* Al₅As₃S₃ [Pmm2, #25]: r²SCAN with HSE06 band edges p-type doping limit above the VBM 0.44 eV, n-type Fermi-level limit below the conduction band edge -0.05 eV